Calculations on ZrSrO₃ [Amm2, #38] with PET-OMAD-S (machine-learned potential) yield a unit cell volume (10 atoms) of 141.4 Å³ and a volume per atom of 14.14 Å³.